Calculated properties

r2SCAN+rVV10 run on a-Si0.76Al0.24O1.414N0.31 (remark: a learned potential made the glass) finished: amorphous limit of thermal conductivity (Cahill–Pohl) at room temperature = 1.2 W/mK, Cahill-Pohl minimum thermal conductivity at high temperature = 1.5 W/mK, longitudinal sound velocity = 7.09 km/s, transverse sound velocity = 4.08 km/s
r2SCAN+rVV10 run on amorphous Si56Ge25Zn12Ti7 oxide (remark: a learned potential made the glass) finished: amorphous limit of thermal conductivity (Cahill–Pohl) at room temperature = 0.84 W/mK, Cahill-Pohl minimum thermal conductivity at high temperature = 0.92 W/mK, longitudinal sound velocity = 4.58 km/s, transverse sound velocity = 2.77 km/s
r2SCAN+rVV10 run on amorphous Zn69Ga19Sn12 oxide (remark: a learned potential made the glass) finished: amorphous limit of thermal conductivity (Cahill–Pohl) at room temperature = 0.97 W/mK, Cahill-Pohl minimum thermal conductivity at high temperature = 1.1 W/mK, longitudinal sound velocity = 5.22 km/s, transverse sound velocity = 2.57 km/s
r2SCAN+rVV10 run on a-Ge25Sb20Si7Te48 (remark: a learned potential made the glass; its conductivities tend to be high) finished: amorphous limit of thermal conductivity (Cahill–Pohl) at room temperature = 0.27 W/mK, Cahill-Pohl minimum thermal conductivity at high temperature = 0.28 W/mK, longitudinal sound velocity = 2.42 km/s, transverse sound velocity = 1.32 km/s
r2SCAN+rVV10 run on amorphous 54HfO2–46SrO (mol%) (remark: a learned potential made the glass) finished: amorphous limit of thermal conductivity (Cahill–Pohl) at room temperature = 0.72 W/mK, Cahill-Pohl minimum thermal conductivity at high temperature = 0.77 W/mK, longitudinal sound velocity = 4.22 km/s, transverse sound velocity = 2.18 km/s
r2SCAN+rVV10 run on a-Hf0.48Zr0.31Al0.21O1.703N0.128 (remark: a learned potential made the glass) finished: amorphous limit of thermal conductivity (Cahill–Pohl) at room temperature = 0.99 W/mK, Cahill-Pohl minimum thermal conductivity at high temperature = 1.1 W/mK, longitudinal sound velocity = 5.28 km/s, transverse sound velocity = 2.68 km/s
r2SCAN+rVV10 run on amorphous 94.2ZrO2–5.8Ta2O5 (mol%) (remark: a learned potential made the glass) finished: amorphous limit of thermal conductivity (Cahill–Pohl) at room temperature = 1.0 W/mK, Cahill-Pohl minimum thermal conductivity at high temperature = 1.2 W/mK, longitudinal sound velocity = 5.68 km/s, transverse sound velocity = 2.95 km/s
r2SCAN+rVV10 run on a-Ge41As20Sb8Te31 (remark: a learned potential made the glass; its conductivities tend to be high) finished: amorphous limit of thermal conductivity (Cahill–Pohl) at room temperature = 0.35 W/mK, Cahill-Pohl minimum thermal conductivity at high temperature = 0.36 W/mK, longitudinal sound velocity = 2.84 km/s, transverse sound velocity = 1.59 km/s
r2SCAN+rVV10 run on amorphous 76ZnO–24MgO (mol%) (remark: a learned potential made the glass) finished: amorphous limit of thermal conductivity (Cahill–Pohl) at room temperature = 0.99 W/mK, Cahill-Pohl minimum thermal conductivity at high temperature = 1.1 W/mK, longitudinal sound velocity = 5.47 km/s, transverse sound velocity = 2.65 km/s
r2SCAN+rVV10 run on amorphous 57.8HfO2–35.3ZrO2–7Al2O3 (mol%) (remark: a learned potential made the glass) finished: amorphous limit of thermal conductivity (Cahill–Pohl) at room temperature = 1.0 W/mK, Cahill-Pohl minimum thermal conductivity at high temperature = 1.1 W/mK, longitudinal sound velocity = 5.28 km/s, transverse sound velocity = 2.77 km/s
r2SCAN+rVV10 run on amorphous 77ZnO–13GeO2–10SiO2 (mol%) (remark: a learned potential made the glass) finished: amorphous limit of thermal conductivity (Cahill–Pohl) at room temperature = 0.96 W/mK, Cahill-Pohl minimum thermal conductivity at high temperature = 1.1 W/mK, longitudinal sound velocity = 5.09 km/s, transverse sound velocity = 2.55 km/s
r2SCAN+rVV10 run on a-Ga22Ge15Se63 (remark: a learned potential made the glass; its conductivities tend to be high) finished: amorphous limit of thermal conductivity (Cahill–Pohl) at room temperature = 0.34 W/mK, Cahill-Pohl minimum thermal conductivity at high temperature = 0.35 W/mK, longitudinal sound velocity = 2.74 km/s, transverse sound velocity = 1.54 km/s